Simulation summary

[r2SCAN0] CaCuP₂O₇ in P2₁/c: heat of formation = -2.54 eV/atom
[r²SCAN] SrCa2Ge6 in P6/mmm: dNN(Ge–Ge) = 2.49 angstrom, distance between the nearest calcium and germanium atoms = 3.32 angstrom, distance between the nearest strontium and germanium atoms = 3.35 angstrom